First-principles data

Calculations on sulfur vacancy migration in monoclinic Zr2TaS6 (C2/m) (path: the easiest) with r²SCAN+rVV10 on a learned potential's paths yield a migration barrier of 1.21 eV.
Calculations on B migration by the interstitial mechanism in GaP (F-43m) (zinc-blende, charge -1) with DFT-HSE06 yield a migration barrier (in all three dimensions) of 0.91 eV.
With r²SCAN+U on a learned potential's paths, we obtain for strontium vacancy migration in orthorhombic Sr2YFe2AlO7 (Ima2) (ion charge: 2, path: the easiest) a migration barrier of 0.79 eV.
With DFT-r2SCAN, we obtain for vacancy-assisted diffusion of substitutional chlorine on tellurium sites in CdTe (1+ charge state) (remark: The lowest form's or the saddle's largest moves, in the smaller cell and then in HSE06, add up to over 0.8 Å, so HSE06's value is less sure) a migration barrier (in all three dimensions) of 1.57 eV.
With DFT-HSE06, we obtain for Ga migration by the interstitial mechanism in C (diamond-cubic, charge +1) (remark: In earlier runs, with structures that HSE06 relaxed itself, its barrier was 3.43 eV, so r2SCAN's may not suit this or the later methods) a migration barrier (along [0 1 1]) of 3.53 eV.
Calculations on ruthenium hopping between interstitial positions in InP (neutral charge state, unpaired electrons: 2) with CCSD(T) embedded in RPA+ (remark: The region's orbitals weren't clearly set apart from the rest in both structures, so the two regions may not be alike; The program warned of embedding_open_shell_cut) yield a migration barrier (in all three dimensions) of 0.61 eV.
Calculations on Br migration by the interstitial mechanism in ZnTe (zinc-blende, charge +1) with RPA+ on HSE06's orbitals (remark: The final single points moved r2SCAN's barrier by -0.15 eV, so it depends on the k-points, or on which electronic state a run finds; this method missed its lab check) yield a migration barrier (in all three dimensions) of 0.53 eV.
With CCSD(T) embedded in RPA+, we obtain for cobalt hopping between interstitial positions in bulk 2H-MoS2 (1+ charge state, unpaired electrons: 2) (remark: The program warned of gap_may_close; The program warned of embedding_open_shell_cut and gap_may_close; this method missed its lab check) a migration barrier (within the (0 0 1) plane) of 0.56 eV.
Calculations on vacancy-assisted diffusion of substitutional indium on germanium sites in rutile GeO2 (5- charge state) with DFT-r2SCAN (remark: The guest and the vacancy have formal charges of one sign, so they may repel, and be kept together only by the definition) yield a migration barrier (along [1 -1 0]) of 2.78 eV, a top of the highest hop in which the guest moves of 2.06 eV, a upper bound on the migration barrier (within the (1 1 0) plane) of 2.98 eV and a upper bound on the migration barrier (in all three dimensions) of 3.28 eV.
Calculations on He migration by the interstitial mechanism in YOF (R-3m) (rhombohedral, charge 0) with DFT-HSE06 yield a migration barrier (within the (0 0 1) plane) of 1.75 eV.
Calculations on phosphorus hopping between interstitial positions in AlAs (1- charge state) with DFT-HSE06 yield a migration barrier (in all three dimensions) of 1.04 eV.
Calculations on hydrogen hopping between interstitial positions in zinc-blende BAs (1+ charge state) with RPA+ on HSE06's orbitals (remark: this method missed its lab check) yield a migration barrier (in all three dimensions) of 0.73 eV.